Simulation summary

Task: estimate the r²SCAN result for SrCu2GaSi (space group Imm2).
Answer: d_NN(Cu–Si) 2.41 Å, d_NN(Cu–Ga) 2.48 Å and d_NN(Sr–Cu) 3.18 Å